Compound, Space group, Theory, Reflectance dip wavelength [nm], Reflectance at the dip minimum [%]
Sc3Hf2TaN6, "C2/m, No. 12", DFT-r2SCAN, 400, 9